First-principles data

We ran HSE06+SOC on PtYGe2 in Immm, orthorhombic and found that its undoped electrical conductivity over relaxation time along the a axis at 300 K is 360 ×10¹⁸ per Ω m s, its undoped electrical conductivity over relaxation time along the a axis at 600 K is 360 ×10¹⁸ per Ω m s, its undoped electrical conductivity over relaxation time along the a axis at 900 K is 370 ×10¹⁸ per Ω m s, its intrinsic σ/τ along b at 300 K is 100 ×10¹⁸ per Ω m s, its intrinsic σ/τ along b at 600 K is 100 ×10¹⁸ per Ω m s and its intrinsic σ/τ along b at 900 K is 100 ×10¹⁸ per Ω m s.

When WCu4Al3 in I4/mmm is calculated with PBEsol+SOC, the electronic density of states near the Fermi level (within about 0.2 eV) is 0.319 states/eV per atom.

We ran r²SCAN on Y14ScMg in Amm2 and found that its maximum spin moment within an atomic sphere is 0.61 μ_B.

We ran r²SCAN on BaAu2Sn2 in P4/nmm and found that its DOS at the Fermi level is 0.43 per eV per atom.

We ran r²SCAN+rVV10 on C2H7AgN6O in P21/c, monoclinic and found that its calculated E_g^dir is 3.31 eV.

We ran PET-OMAD-S (machine-learned potential) on Pb2Ge3C in Cm, monoclinic and found that its lowest zone-centre optic mode frequency (negative when imaginary) is 37.14 cm⁻¹.

When Ba2CuF6 in I4/mmm is calculated with r²SCAN, the bulk modulus K is 68 GPa.

When CsH2PO4 in P21 is calculated with r²SCAN, the root-mean-square displacement of Cs along one axis at 0 K is 0.051 Å, the root-mean-square displacement of H along one axis at 0 K is 0.126 Å, the root-mean-square displacement of P along one axis at 0 K is 0.052 Å and the root-mean-square displacement of O along one axis at 0 K is 0.077 Å.

When a neutral W self-interstitial in ordered VW0.5Mo0.5S4 in P-6m2, hexagonal (36-site supercell) is calculated with r²SCAN+D3(BJ)-ATM, the electronic density of states near the Fermi level (within about 0.4 eV) is 0.257 states/eV per atom, the spin polarization near E_F is -21.27 %, the net magnetic moment of the simulation cell (spin only) is 2.81 μ_B and the highest spin magnetic moment among all atomic sites is 0.908 μ_B.

We ran r²SCAN with HSE06 band edges on S incorporated on the O sublattice in beta-boron oxide in Cmc21, orthorhombic (4a position with (x, y, z) = (0, 0.25, 0.93)) and found that its (+1/0) level relative to the valence band maximum is 2.38 eV, its (+1/0) level's depth below the conduction band minimum is 8.26 eV, its (0/−2) level relative to the valence band maximum is 7.47 eV and its (0/−2) level's depth below the conduction band minimum is 3.17 eV.

When Ru3Ta2 in I4/mmm, tetragonal is calculated with r²SCAN, the net magnetization is 0.10 Bohr magnetons per atom.

When MnCa2SbO6 in P21/m, monoclinic is calculated with r²SCAN+U, the effective mass of electrons is 1.40 m_e.